Calculated properties

C10H8Br2HgN2S2 (C2/c, #15) by r2SCAN+rVV10 -> stiffness coefficient c46 -1.1 GPa
RbI2 (I4/mmm, #139) by r2SCAN+rVV10 (remark: without LO-TO splitting) -> highest Γ-point phonon frequency 160 cm⁻¹
CrPd6Au2 (P42/mnm) by DFT (r2SCAN) -> DOS at the Fermi level (SOC included) 1.08 per eV per atom
FeCo5 (Cmmm, #65), (010) surface, 5.3 Å film by DFT-PBEsol -> surface formation energy 3.0 J/m²
Pd2Ag (C2/m, #12) by DFT (r2SCAN) -> stiffness coefficient c46 4.0 GPa
Re3Tc5OsGe (Pm, #6) by DFT (r2SCAN) -> theoretical density 15.23 g/cm3, energy relative to the most stable decomposition products 19 meV/atom, crystal binding energy relative to isolated atoms 6.64 eV per atom, D(EF) 0.68 per eV per atom
LiGeTaO5 (P2_1/c, #14) by DFT (r2SCAN) -> lithium phonon band centre 354 cm⁻¹, germanium phonon band centre 305 cm⁻¹, tantalum phonon band centre 180 cm⁻¹, oxygen phonon band centre 466 cm⁻¹
YFeSbO6 (P312, #149) by r2SCAN+U shifted to the HSE06 gap -> refractive index in the long-wavelength limit 2.23, optical permittivity ε_opt 4.97, index of refraction n for 589 nm light 2.78, long-wavelength birefringence 0.379, double refraction for 589 nm light 1.106, direct absorption edge (α = 1 μm⁻¹) 1.88 eV
Ni4Si3 (Pnma, #62) by DFT (r2SCAN) -> enthalpy of formation -0.5 eV per atom
Sr2AuAs (R-3m) by DFT (r2SCAN) -> volume per atom 33 Å3/atom
BaMnGeS4 (Fdd2, #43) by r2SCAN+rVV10 -> mean net atomic charge of Ba from Bader analysis 1.54 e, mean net atomic charge of Mn from Bader analysis 1.22 e, mean net atomic charge of Ge from Bader analysis 1.43 e, mean net atomic charge of S from Bader analysis -1.05 e
BaLaMg2In2 (P-3m1, #164) by DFT (r2SCAN) -> plasma frequency ωp 2.48 eV, RMS Fermi velocity 4.41 ×10⁵ m/s, ρλ 36.6 ×10⁻¹⁶ Ω m², ωp,min 1.41 eV, maximum plasma energy ħω_p 2.87 eV, figure of merit ρλ along the optimal transport axis 27.6 ×10⁻¹⁶ Ω m²
C14H19NO5 (P-1, #2) by r2SCAN+rVV10 -> mean Bader atomic volume of carbon 8.4 Å^3, mean Bader atomic volume of hydrogen 6.2 Å^3, mean Bader atomic volume of oxygen 15.8 Å^3, mean Bader atomic volume of nitrogen 11.5 Å^3
CoNbO4 (C2/m, #12) by r2SCAN+U -> heat capacity per unit mass at 300 K 0.491 J g⁻¹ K⁻¹
CaIn2Te4 (I422, #97), at 300 K by r2SCAN+rVV10 -> wavenumber below which vibrational modes carry 50% of the heat current 34 cm⁻¹, wavenumber below which vibrational modes carry 90% of the heat current 164 cm⁻¹
CaH4C4O6 (C2221) by DFT (r2SCAN) (remark: signs depend on the cell's orientation) -> piezoelectric constant e14 0.03 C m⁻², piezoelectric constant e25 0.12 C m⁻², piezoelectric constant e36 -0.11 C m⁻²